DFT results

| Compound | Space group | System | Method | Result |
|---|---|---|---|---|
| YAlCl6 | C2 | -2% biaxial strain in the (001) plane | r²SCAN+D3(BJ) | V/N 25 Å³/atom |
| Sc3Ru4Al | Pmmm | - | r²SCAN | single-crystal elastic constant C11 262 GPa; single-crystal elastic constant C12 112 GPa; single-crystal elastic constant C13 111 GPa; single-crystal elastic constant C22 251 GPa; single-crystal elastic constant C23 133 GPa; single-crystal elastic constant C33 248 GPa |